Q: What does optB88-vdW give for trichromium silicide (Cr<sub>3</sub>Si) (space group Fm-3m) (remark: doubtful)?
A: The unit cell volume (Z = 4) is 185.9 Å³ and the volume per atom is 11.62 Å³.

Task: estimate the r²SCAN result for Ag<sub>10</sub>Au<sub>2</sub>In<sub>3</sub>Sn (space group Pmmm).
Answer: volume of the unit cell (Z = 1) 296.7 Å³

Q: What does r²SCAN+rVV10 give for AsCsHg<sub>2</sub>I<sub>2</sub> (space group P-4m2)?
A: The cell volume (Z = 1) is 226.6 Å³.

Task: estimate the HSE06 result for As<sub>2</sub>Nb<sub>3</sub>Se<sub>5</sub> (space group I4mm).
Answer: volume of the unit cell (40 atoms) 750.0 Å³

Q: What does rev-vdW-DF2 give for CrTaS2Se2 (space group P3m1)?
A: The volume of the conventional unit cell (6 atoms) is 114.0 Å³ and the volume per atom is 19.01 Å³.

Task: estimate the r²SCAN result for Ca<sub>4</sub>Ga<sub>3</sub>Ni<sub>2</sub> (space group C2/m).
Answer: cell volume V (18 atoms) 405.5 Å³

Q: What does PET-OMAD-S (machine-learned potential) give for Cu<sub>4</sub>LiSc (space group F-43m)?
A: The cell volume V is 326.5 Å³ and the number of atoms in the cell is 24.

Task: estimate the PBEsol result for CuGaSTe (space group Aem2).
Answer: unit cell volume 722.1 Å³ and number of atoms in the cell 32

Q: What does r²SCAN+rVV10 give for BiF<sub>6</sub>Si (space group C2/m)?
A: The unit cell volume (32 atoms) is 425.3 Å³ and the volume per atom is 13.29 Å³.

Task: estimate the PBEsol result for MgTi2O5 (space group Cmcm).
Answer: volume of the unit cell 418.5 Å³ and number of atoms in the cell 32

Q: What does PBEsol give for Al<sub>4</sub>CuGdGe<sub>2</sub> (space group C2/m)?
A: The cell volume V (Z = 2) is 298.4 Å³.

Task: estimate the PBEsol result for Hf3AlO (space group Cmcm).
Answer: unit-cell volume 324.2 Å³, number of formula units Z 4 and volume per atom 16.21 Å³

Q: What does r²SCAN give for CaIrSn (space group Pnma)?
A: The unit cell volume (Z = 4) is 260.9 Å³.

Task: estimate the r²SCAN result for HgO<sub>2</sub>Zn (space group R-3m).
Answer: unit-cell volume (hexagonal axes, 12 atoms) 161.4 Å³

Task: estimate the MACE-MPA-0 (machine-learned potential) result for InZn<sub>3</sub> (space group Pmm2).
Answer: cell volume V 75.25 Å³ and number of atoms in the cell 4

Q: What does PBE give for Al<sub>2</sub>NiRu (space group P4/mmm)?
A: The unit cell volume is 51.61 Å³, the number of atoms in the cell is 4 and the volume per atom is 12.90 Å³.

Task: estimate the r²SCAN+rVV10 result for Bi<sub>2</sub>F<sub>12</sub>Hg (space group P-1).
Answer: volume of the conventional unit cell (Z = 1) 217.7 Å³

Q: What does r²SCAN give for AlP3O9 (space group R32)?
A: The volume of the conventional unit cell (hexagonal axes, Z = 3) is 605.7 Å³ and the volume per atom is 15.53 Å³.

Q: What does r²SCAN give for HfOSc<sub>2</sub>W (space group P4/mmm)?
A: The conventional cell volume (5 atoms) is 82.92 Å³ and the volume per atom is 16.58 Å³.

Task: estimate the PET-OMat-S (machine-learned potential) result for Sn2CSiO8 (space group C2).
Answer: cell volume V (Z = 2) 340.9 Å³

Task: estimate the r²SCAN result for Cu<sub>2</sub>Sc<sub>7</sub>Se<sub>2</sub> (space group Imm2).
Answer: cell volume V 445.1 Å³ and number of atoms in the cell 22

Q: What does r²SCAN give for L12 AlPt<sub>3</sub>?
A: The volume of the conventional unit cell is 58.83 Å³ and the number of atoms in the cell is 4.

Q: What does PBEsol give for Al<sub>3</sub>In<sub>2</sub>N<sub>7</sub>Sc<sub>2</sub> (space group I4/mmm)?
A: The cell volume V is 295.4 Å³, the number of formula units Z is 2 and the volume per atom is 10.55 Å³.

Task: estimate the LDA result for scandium nitride (ScN) (space group Fm-3m).
Answer: unit-cell volume 87.27 Å³ and number of formula units Z 4